{"formula": "Cs₄O₁₂Cl", "sg": "Im-3", "xc": "DFT (r2SCAN)", "net magnetic moment μ [μB/atom]": 0.2}
{"formula": "VMnSrBaO₆", "sg": "F-43m", "xc": "optB88-vdW", "net magnetic moment μ [μB/atom]": 0.2}